Calculated properties

## tetragonal I2 Na1 Sb1 Sr1 (P4/nmm, tetragonal)
r2SCAN+rVV10 results
net magnetic moment: 0.00 μB/formula unit

## trigonal Be1 F4 Li1 Rb1 (P3, trigonal)
DFT-r2SCAN results
net magnetic moment: 0.00 μB/formula unit